Calculations on tetragonal NiTa2C [P4/nmm, #129] with r²SCAN yield a magnetic moment of 0.00 μB per formula unit. With HSEsol, we obtain for cubic Mg26AgSe26At [F-43m, #216] a magnetic moment of 0.00 μB per formula unit. With GGA-PBEsol, we obtain for AuCo4NiSn2 [Amm2] (remark: another spin order may be lower) a magnetic moment of 3.39 μB per formula unit. With r2SCANh, we obtain for monoclinic MnCu2F6 [C2/m, #12] a magnetic moment of 0.00 μB per formula unit. Calculations on monoclinic KSbB2O6 [Cc, #9] with HSE yield a magnetic moment of 0.00 μB per formula unit. With r2SCAN+rVV10, we obtain for ScGe2SbSe5 [P3m1] a magnetic moment of 0.00 μB per formula unit. Calculations on hexagonal Sc7As3 [P6_3mc, #186] with r²SCAN (remark: the magnetic order is undecided) yield a magnetic moment of 1.14 μB per formula unit. With r²SCAN, we obtain for monoclinic lutetium disilicate (Lu2Si2O7) [P2_1/c, #14] a magnetic moment of 0.00 μB per formula unit. Calculations on Mn3NiH [P-4m2] with r²SCAN yield a magnetic moment of 0.00 μB per formula unit. Calculations on Ru2FeTa [Fm-3m] with LDA yield a magnetic moment of 4.39 μB per formula unit. Calculations on monoclinic CuNi5Co4 [Cm, #8] with HSE (remark: another spin order may be lower) yield a magnetic moment of 11.40 μB per formula unit. With r²SCAN, we obtain for trigonal In3Cd15Zr36N19 [P3m1, #156] a magnetic moment of 0.00 μB per formula unit. With OFR2, we obtain for Fe3Si2 [R-3m] (remark: other calculations of this phase find no net moment) a magnetic moment of 4.89 μB per formula unit. With r²SCAN, we obtain for SnCO3 [R3m] a magnetic moment of 0.00 μB per formula unit. Calculations on tetragonal CoFeTi2 [P4/mmm, #123] with BLYP+SOC yield a magnetic moment of 0.75 μB per formula unit. Calculations on alpha-quartz SiO2 [P3121] with r²SCAN yield a magnetic moment of 0.00 μB per formula unit. Calculations on rhombohedral SrRhB2O6 [R-3, #148] with r²SCAN yield a magnetic moment of 1.0 μB per formula unit. With HSE, we obtain for CsCuBr3 [P63/mmc] (remark: another spin order may be lower) a magnetic moment of 1.00 μB per formula unit. With r2SCAN+rVV10, we obtain for SrBe2B [C2/m] a magnetic moment of 0.00 μB per formula unit. Calculations on monoclinic Al4FeMnMo6C4 [Cm, #8] with HISS (remark: another spin order may be lower) yield a magnetic moment of 4.48 μB per formula unit. With GGA-PBEsol, we obtain for trigonal Cd3Sc3CN [P3m1, #156] a magnetic moment of 0.00 μB per formula unit. Calculations on NbMo2Se4Te2 [P-6m2] with SCAN+rVV10 (remark: another spin order may be lower) yield a magnetic moment of 0.88 μB per formula unit. Calculations on hexagonal PdLaSb [P6_3mc, #186] with r2SCAN+rVV10 yield a magnetic moment of 0.00 μB per formula unit. With r²SCAN, we obtain for rhombohedral Au2Pt3 [R-3m, #166] a magnetic moment of 0.00 μB per formula unit.